| compound | symmetry | case | theory | remark | result | expt. |
|---|---|---|---|---|---|---|
| Au3Ag2 | C2/m | +2.4% (001) biaxial strain | EAM (force field) | - | wavenumber of the lowest-lying optical phonon at the Brillouin zone centre (negative if imaginary) 67.08 cm-1 | - |
| hexagonal Sc3In | - | - | r2SCAN | - | formation energy -0.4 eV/atom | - |
| CTe2 | Pbcn | at 0.5 GPa | GLLB-SC | - | calculated direct band gap 1.229 eV | - |
| NaPb2IO6 | P2_1/c | - | r2SCAN | - | elastic stiffness C11 88.3 GPa; elastic stiffness C12 54.5 GPa; elastic stiffness C13 40.5 GPa; elastic stiffness C22 125 GPa; elastic stiffness C23 43.5 GPa; elastic stiffness C33 104 GPa | - |
| BBr3 (boron(III) bromide) | P6_3/m | at 1 gigapascals | HSE06+BSE | - | binding energy of the first direct exciton 2.391 eV; optical gap (lowest bright exciton) 4.214 eV; index of refraction n at a wavelength of 589 nm accounting for electron-hole attraction 1.951 | - |
| CaMg6NiO8 | P4/mmm | - | r2SCAN+U | - | mean phonon frequency ⟨ω⟩ for Ca atoms 329 cm-1; mean phonon frequency ⟨ω⟩ for Mg atoms 322 cm-1; mean phonon frequency ⟨ω⟩ for Ni atoms 206 cm-1; mean phonon frequency ⟨ω⟩ for O atoms 419 cm-1 | - |
| Ti4Mn4Al | P3m1 | - | r2SCAN | - | calculated density 5.73 g/cm³; energy of cohesion 4.10 eV/atom; DOS at the Fermi level 0.60 per eV per atom | - |
| ZnGe14Si17 | Pm | - | r2SCAN | - | electron occupation of the 3d subshell per zinc atom 9.9; DOS-weighted average of E − E_F over occupied Zn 3d states -6.89 eV; electron occupation of the 4s subshell per germanium atom 1.3; DOS-weighted average of E − E_F over occupied Ge 4s states -9.11 eV; electron occupation of the 4p subshell per germanium atom 2.8; DOS-weighted average of E − E_F over occupied Ge 4p states -3.49 eV | - |
| BaSiN2 | I-42d | +1.6% (110) biaxial strain | r2SCAN | without LO-TO splitting | highest Γ-point phonon frequency 989 cm-1 | - |
| ZnSi36C36 | P-3m1 | - | HSE06 | - | volume per atom 10 Å3/atom | - |
| Y3AsS2 | Immm | (100) slab, 7.9 Å thick | r2SCAN | - | electron work function 2.9 eV | - |
| Pd3Al | Pm-3m | - | r2SCAN | - | calculated density 9.883 g/cm³; mean nearest-neighbour distance 2.740 Å; a-axis length 3.875 Å; ⟨d⟩ from the Al site to its 12 NNs 2.740 Å | - |
| Y3AuC | Pnma | - | r2SCAN | - | average QTAIM charge of Y 1.56 e; average QTAIM charge of Au -2.29 e; average QTAIM charge of C -2.38 e | - |
| CaYFe2O5 | P4/mmm | - | PBEsol | - | calculated energy band gap 0.0 eV | - |
| K3CeSc2S6 | C2/m | - | r2SCAN shifted to the HSE06 gap | - | n(589 nm, E ⊥ ab) 2.03; refractive index at 589 nm for light polarized along b 2.16; refractive index n_a at 589 nm 2.16 | - |
| CsRbLiGaH6 | P3m1 | - | AFQMC | - | energy of cohesion 2.246 eV/atom | - |
| TiNiAg | I4mm | - | r2SCAN | metallic, and in good metals electrons carry most of the heat | B/G 2.53; P-wave velocity V_P 5.30 km/s; v_t 2.70 km/s; v_m 3.02 km/s; Debye temp. 369 K; lower limit of lattice thermal conductivity 1.0 W/mK | - |
| C20H8O6 | I41md | - | r2SCAN+rVV10 | - | minimum carbon–hydrogen bond distance d_min 1.08 Å; minimum carbon–oxygen bond distance d_min 1.22 Å; smallest carbon–carbon separation d_min 1.34 Å | - |
| K2P2S6 | Immm | (011) slab | r2SCAN+rVV10 | - | surface energy σ 0.2 J/m² | - |
| BiInS2 | R-3m | - | r2SCAN+rVV10 | - | electron occupation of the 6s subshell per bismuth atom 2.0; DOS-weighted average of E − E_F over occupied Bi 6s states -10.80 eV; electron occupation of the 6p subshell per bismuth atom 2.7; DOS-weighted average of E − E_F over occupied Bi 6p states -2.77 eV; electron occupation of the 5s subshell per indium atom 0.9; DOS-weighted average of E − E_F over occupied In 5s states -7.08 eV | - |
| AlZrBr7 | Pc | - | r2SCAN+rVV10 shifted to the HSE06 gap | - | refractive index extrapolated to infinite wavelength 1.86; high-frequency dielectric constant ε_∞ 3.45; index of refraction at 589 nm 1.92; static electronic birefringence 0.053; birefringence Δn at 589 nm 0.069; Abbe value 19 | - |
| CuAu-ordered InGaP2 | - | H interstitial defect (H_i) | HSE06 | - | transition level (+1/-1) above E_v 1.28 eV; transition level (+1/-1) below E_c 0.49 eV | - |
| SrCrCuAs2 | I-4m2 | - | r2SCAN with spin–orbit coupling | - | Cu orbital moment for magnetization along the c axis 0.005 μB; m_orb(Cu) for M ∥ a 0.004 μB | - |
| bixbyite diindium trioxide | - | - | HSE06, on the structure from r2SCAN+rVV10 | - | HSE06 electronic dielectric constant 4.02 | electronic permittivity 4.08 (single crystal) |
| CaHgO2 | R-3m | - | r2SCAN | - | volume per atom 17 Å3/atom | - |
| BaSc4O6 | Cmcm | - | r2SCAN | - | calculated energy band gap 0.0 eV | - |
| Zr4Cu | I4/m | - | r2SCAN | - | principal EFG component V_zz at the Zr site 0.78 ×10²¹ V/m²; EFG asymmetry parameter η at the Zr site 0.55; magnitude of the Zr quadrupole coupling constant 3.32 MHz; maximum zirconium nuclear quadrupole resonance (NQR) frequency 0.946 MHz; principal EFG component V_zz at the Cu site 2.10 ×10²¹ V/m²; EFG asymmetry parameter η at the Cu site 0.00 | - |
| rock-salt terbium monoantimonide | - | (100) slab, terminated by TbSb over TbSb | r2SCAN+rVV10 | - | electron work function 4.2 eV | - |
| Si4GeSn3 | R3m | +1% biaxial strain in the (0001) plane | r2SCAN | without LO-TO splitting | highest Γ-point phonon frequency 454 cm-1 | - |
| orthorhombic lead(II) zirconate | - | Cl dopant on an O site (ClO), Wyckoff 4f, x = 0, y = 0.5, z = 0.27, most favourable chemical potentials for this defect | r2SCAN with HSE06 band edges | further charges may be stable | defect formation energy at mid-gap 1.83 eV | - |
| Al2CrO5 | Cmcm | - | HSE06 | - | calculated direct band gap 2.70 eV; calculated density 3.95 g/cm³; signed distance to the hull of all other phases (positive above) 56 meV/atom | - |
| Y2NiIr4P3 | P-4m2 | - | r2SCAN | - | calculated energy band gap 0.0 eV | - |